Computed values

When α-ZnP2O6 (evaluated at temperature T = 300 K) is calculated with r²SCAN, the median speed (heat carriers along the worst direction) is 2.1 km/s and the median lifetime (heat carriers along the worst direction) is 8.3 ps.